Compound & Space group & Theory & Remark & Result \\
\hline
Ga1 O6 Sb1 Ti1 & P42nm & r²SCAN & signs depend on the cell's orientation & Pockels tensor component r33 -1.87 pm/V; Pockels tensor component r51 0.30 pm/V; Pockels tensor component r13 0.06 pm/V \\
Cu(C4H4N2)(SCN) & P21 & r²SCAN and r²SCAN+rVV10 & signs depend on the cell's orientation & Pockels tensor component r63 0.46 pm/V; Pockels tensor component r41 0.09 pm/V \\